DFT results

[r2SCAN meta-GGA] LiLuGe (space group P6₃mc, No. 186): magnetization M = 0.00 μB per atom
[r2SCAN meta-GGA] NpGa₂ (space group P4₃32, No. 212): V/N = 22.8 Å³/atom
[GGA-PBE] ordered RuGe₀.₅Si₀.₅ (space group P4/mmm, No. 123) (remark: doubtful): average DOS within approximately ±0.2 eV of the Fermi level = 0.171 states/eV per atom
[GGA-PBEsol] CsCl-type MgDy, (110) surface plane, slab thickness = 5.3 Å: average DOS within approximately ±0.2 eV of the Fermi level = 3.433 states/eV per atom, DOS spin polarization near EF = -67.19 %, largest on-site spin moment = 4.518 μ_B
[r2SCAN meta-GGA] BaHg₂As₂ (space group P3̄m1, No. 164): computed electronic band gap = 0.00 eV
[PW91] NaTl-type lithium aluminide, +3% [111] uniaxial strain: average DOS within approximately ±0.2 eV of the Fermi level = 0.174 states/eV per atom, average vF = 5.775 10⁵ m/s, ħω_p (directional average) = 3.067 eV, intraband plasma frequency ωp (E ∥ c) = 3.538 eV, directionally averaged resistivity–mean free path product = 34.95 10⁻¹⁶ Ω m², in-plane ρ0 × λ (⊥ c) = 43.38 10⁻¹⁶ Ω m²
[GGA-PBEsol] LuAgZnP₂ (space group P3m1, No. 156): lattice parameter a = 4.001 Å, length of lattice vector c = 6.528 Å, density ρ = 7.524 g/cc, mean nearest-neighbor separation = 2.525 Å, shortest Ag–neighbor distance in the first coordination shell = 2.487 Å, longest Ag–X distance (X = first-shell neighbor) = 2.850 Å
[HSE06 hybrid DFT] 2H-LiNbS₂: computed electronic band gap = 1.14 eV
[GGA-PBE] HfRu₅ (space group F4̄3m, No. 216): computed electronic band gap = 0.00 eV
[r2SCAN+D4] 2H-zinc(II) selenide (remark: doubtful: it includes the strain energy of another functional's geometry): formation energy = -0.84 eV/atom [experiment: ZnSe (zincblende, F-43m): formation enthalpy = -163.2 kJ/mol (300 K)]
[r2SCAN+rVV10] Pb₃I₂Cl₄ (space group P3̄m1, No. 164): εs = 19.3
[r2SCAN meta-GGA] KCdTl (space group Imma, No. 74): total solar absorptance of a smooth, flat surface = 22 %, plasmonic quality factor −ε1/ε2 at 800 nm = 2.18, optical reflectance for 800 nm light = 84 %, visible light transmittance of a film 10 nm thick = 47 %, polarization contrast in reflectance at 800 nm = 18 points, intermediate-to-maximum principal plasma frequency ratio = 0.80